DFT results

- Pt2Ga2Al [P-3m1]: DFT (PBEsol) DOS near E_F (about ±0.2 eV) 0.201 states/eV per atom, polycrystalline shear modulus in the Voigt-Reuss-Hill approximation 55.33 GPa, E_VRH 148.6 GPa, elastic stiffness coefficient c11 220.5 GPa, elastic stiffness coefficient c12 111.4 GPa, elastic stiffness coefficient c13 119.2 GPa
- RuPd3Ni2Si3 [Amm2]: rVV10 DOS near E_F (about ±0.2 eV) 0.497 states/eV per atom